| Crystal | Symmetry | Functional | C11 [GPa] | C12 [GPa] | C13 [GPa] | C33 [GPa] | C44 [GPa] | C66 [GPa] |
|---|---|---|---|---|---|---|---|---|
| IrMo3V4 | P4/mmm, tetragonal | r2SCAN | 394 | 216 | 155 | 454 | 84.1 | 146 |